compound; symmetry; functional; remark; result
B2Te5; No. 87; SCAN; -; "volume of the conventional unit cell (14 atoms) 376.1 Å³; volume per atom 26.87 Å³"
Cs2BeO2; C2/m; HSE; -; "volume of the conventional unit cell 469.2 Å³; number of formula units Z 4"
Ti2MoN3 (titanium molybdenum nitride); No. 71; SevenNet-l3i5 (machine-learned potential); -; "volume of the conventional unit cell (12 atoms) 117.5 Å³; volume per atom 9.794 Å³"
Li3Ag3H5Br; No. 156; DFT-LDA; -; volume of the conventional unit cell (12 atoms) 131.6 Å³
SrPd4Al6 intermetallic; No. 187; r²SCAN; -; volume of the conventional unit cell (Z = 1) 189.0 Å³
KNi4Pb2; I4/mcm; GGA-PBE; -; "volume of the conventional unit cell 531.2 Å³; number of formula units Z 4"
Sr2Pd6Sn; C2/m; PET-OMat-S (machine-learned potential); -; volume of the conventional unit cell (18 atoms) 372.9 Å³
ZrSi7C8; No. 6; r²SCAN; -; "volume of the conventional unit cell 176.7 Å³; number of atoms in the cell 16; volume per atom 11.05 Å³"
Ba3TaTe5 (barium tantalum telluride); No. 189; r²SCAN+rVV10; -; "volume of the conventional unit cell 597.4 Å³; number of atoms in the cell 18"
ilmenite NiTiO3; R-3; rigid-ion Morse (force field); not the ground state; "volume of the conventional unit cell (hexagonal axes) 311.8 Å³; number of atoms in the cell 30"
Li2MgHfO4; I-4m2; r²SCAN; -; "volume of the conventional unit cell (16 atoms) 156.6 Å³; volume per atom 9.790 Å³"
Tm3SbO7; No. 63; r²SCAN; -; "volume of the conventional unit cell 555.7 Å³; number of formula units Z 4"
Nb18N19 (niobium nitride); No. 25; r²SCAN; -; "volume of the conventional unit cell (74 atoms) 811.8 Å³; volume per atom 10.97 Å³"
LaScCu2O4 (lanthanum scandium copper oxide); No. 164; GAM; -; "volume of the conventional unit cell 130.2 Å³; number of atoms in the cell 8"
MoRe3Al2B4 (molybdenum rhenium aluminum boride); No. 38; r²SCAN; -; volume of the conventional unit cell (Z = 2) 213.2 Å³
Ba3Bi2S8 (barium bismuth sulfide); No. 164; GGA-PBEsol; -; "volume of the conventional unit cell 368.3 Å³; number of formula units Z 1"
Fe3Ni5 intermetallic; No. 65; PET-OMat-S (machine-learned potential); -; "volume of the conventional unit cell 177.6 Å³; number of atoms in the cell 16"
Mg2YFe2 intermetallic; No. 139; MS0; -; volume of the conventional unit cell (10 atoms) 196.0 Å³
dithallium tritelluride (Tl2Te3); No. 9; vdW-DF-cx; -; volume of the conventional unit cell (20 atoms) 673.0 Å³
honeycomb lithium iridate; -; r²SCAN; -; "volume of the conventional unit cell (24 atoms) 214.3 Å³; volume per atom 8.930 Å³"
Ra2AcBiO6 (radium actinium bismuth oxide); No. 12; r²SCAN; -; "volume of the conventional unit cell 365.6 Å³; number of atoms in the cell 20"
HfZrTiN3 (hafnium zirconium titanium nitride); No. 156; PET-OMat-S (machine-learned potential); -; volume of the conventional unit cell (Z = 1) 67.06 Å³
V2GeC; No. 194; HSE; -; "volume of the conventional unit cell 91.68 Å³; number of atoms in the cell 8; volume per atom 11.46 Å³"
CoInSb (cobalt indium antimonide); No. 216; MS1; -; volume of the conventional unit cell (Z = 4) 229.8 Å³
CoPt2Ni intermetallic; No. 47; GGA-PBE; -; "volume of the conventional unit cell 53.72 Å³; number of formula units Z 1"
Cu11MgHg6Sn5BTe24; No. 1; HSEsol; -; "volume of the conventional unit cell 1387 Å³; number of formula units Z 1; volume per atom 28.89 Å³"
Rb4B9S9; P-1; r²SCAN; -; volume of the conventional unit cell (44 atoms) 995.3 Å³
Sr(NH3)2Te; C2/c; r²SCAN+rVV10; -; "volume of the conventional unit cell 1079 Å³; number of formula units Z 8"
Sr3Sc2O6 (strontium scandium oxide); No. 139; r²SCAN+rVV10; -; "volume of the conventional unit cell 327.0 Å³; number of formula units Z 2; volume per atom 14.86 Å³"
Sn4HfGe3; P3m1; GGA-PBE; -; "volume of the conventional unit cell 250.7 Å³; number of atoms in the cell 8"
URh2Sn intermetallic; No. 62; r²SCAN; -; "volume of the conventional unit cell 303.2 Å³; number of formula units Z 4"
NiCl2; P63mc; r²SCAN+U; -; "volume of the conventional unit cell 127.0 Å³; number of atoms in the cell 6"